Computed values

| Formula | Symmetry | Case | Theory | Remark | Result |
|---|---|---|---|---|---|
| Zr9S2(001) slab | I4_1/amd, No. 141 | terminated by 2 Zr over 2 Zr and Zr and, on the other side, terminated by 2 Zr over 4 S | r2SCAN | - | mean surface energy 1.50 J/m²; mean tensile surface stress averaged over directions 2.6 N/m |
| YZrCd2 | P4/mmm | - | HSE06 | - | volume 23.8 Å³/atom |
| CaHfSi2O7 | C2, No. 5 | - | r2SCAN | - | elastic constant (C11) 280 GPa; elastic constant (C12) 91.7 GPa; elastic constant (C13) 111 GPa; elastic constant (C22) 215 GPa; elastic constant (C23) 128 GPa; elastic constant (C33) 235 GPa |
| Sr2CoOsO6 | P-1, No. 2 | - | r2SCAN+U | - | field gradient Vzz (Sr) -2.29 ×10²¹ V/m²; field gradient's asymmetry (Sr) 0.94; quadrupole coupling size (Sr) 16.9 MHz; highest NQR line (Sr) 2.60 MHz; field gradient Vzz (Co) 9.31 ×10²¹ V/m²; field gradient's asymmetry (Co) 0.32 |
| Cs2RhF4Cl2(100) slab | I4/mmm, No. 139 | 10.4 Å thin film | r2SCAN+D3(BJ)-ATM | - | surface energy 0.22 J/m2 |
| HfPt6Sb | P4/mmm, No. 123 | - | r2SCAN | - | shear modulus 60.2 GPa; Young's modulus 166 GPa; Poisson ratio 0.37; density 18.6 g/cm³; hydrostatic bulk modulus 220 GPa; universal anisotropy index 0.15 |
| VO(SO4)·3H2O | P21/c | - | r2SCAN+U+rVV10 | - | hole mass (along a) 14 m_e |
| bilayer with CaI2 on top of PbBi2Te4 | - | - | HSE06 with r2SCAN's spin-orbit shift | - | calculated upper sheet's gap 4.65 eV |
| CoPtSe4 | C2/m, No. 12 | - | r2SCAN+rVV10 | - | mean Bader basin volume (Co) 10.4 Å³; mean Bader basin volume (Pt) 17.7 Å³; mean Bader basin volume (Se) 21.6 Å³ |
| WNi8 | I4/mmm, No. 139 | - | r2SCAN | - | magnetisation 0.19 T; spin polarisation at Fermi level -54 % |
| Pt(111) on Pd2Si(10−11) (Fe2P structure) | - | - | r2SCAN+rVV10 | this method failed its lab check | work of separation 3.29 J/m²; work of adhesion (at most twice the metal's surface energy) 3.29 J/m²; contact angle 55 degrees |
| β-ZrSi | Cmcm | (111) surface, ending in Si over Zr | r2SCAN | - | surface energy 1.60 J/m2 |
| NbAgIn2 | P4/mmm | - | r2SCAN | - | interband ε2 (3 eV) 15; interband ε2 (5 eV) 14 |
| Gd4Zr3O12 | P-1, No. 2 | - | r2SCAN | - | volume 13.7 Å³/atom |
| Y6Sb5Se | C2/m, No. 12 | - | r2SCAN+rVV10 | - | mean Bader charge (Y) 1.74 e; mean Bader charge (Sb) -1.79 e; mean Bader charge (Se) -1.51 e |
| TiAgAuIn | I-4m2 | - | r2SCAN | - | bulk modulus 119 GPa |
| HfSn2S4 | Pbam, No. 55 | carriers: electrons | HSE06 with spin-orbit coupling where it matters, at 300 K | - | density-of-states mass of the electrons in HSE06 2.12 mₑ |
| Zr2Fe3Al | R-3m | - | r2SCAN | - | shear modulus 73.3 GPa; Young's modulus 185 GPa; Poisson ratio 0.26; density 6.81 g/cm³; hydrostatic bulk modulus 130 GPa; universal anisotropy index 0.18 |
| CrP | P63/mmc | - | r2SCAN | - | permittivity at 633 nm (ε1) 7.4; permittivity at 633 nm (ε2) 14 |
| CsScP2Se4S3 | C2, No. 5 | - | r2SCAN+rVV10 | - | energy above hull 5 meV/atom; cohesive energy 3.81 eV/atom; density 3.57 g/cm³ |
| BiO(IO3) | Pca2_1, No. 29 | point defect O_i | DD-RSH-CAM | - | transition level above valence band (+2/+1) 0.81 eV; transition level below conduction band (+2/+1) 3.42 eV; transition level above valence band (+1/0) 1.67 eV; transition level below conduction band (+1/0) 2.55 eV; transition level above valence band (0/-2) 2.38 eV; transition level below conduction band (0/-2) 1.85 eV |
| CsNpV2O8 | C2/m, No. 12 | - | r2SCAN | - | electron density of states mass 3.7 m_e; effective density of conduction states at 300 K 1.8e+20 per cm³; distance to the next conduction band of its spin 0.00 eV; distance to the conduction bottom of the other spin 0.48 eV; hole mass 4.4 m_e; hole density of states mass 4.5 m_e |
| Sr2SmNbO6 | P21/c | - | r2SCAN | without LO-TO splitting | top optical phonon 769 cm-1 |
| CaLa2BiN | P4/mmm, No. 123 | - | r2SCAN+rVV10 | - | field gradient Vzz (Ca) -7.31 ×10²¹ V/m²; field gradient's asymmetry (Ca) 0.00; quadrupole coupling size (Ca) 7.21 MHz; highest NQR line (Ca) 1.54 MHz; field gradient Vzz (La) -31.1 ×10²¹ V/m²; field gradient's asymmetry (La) 0.06 |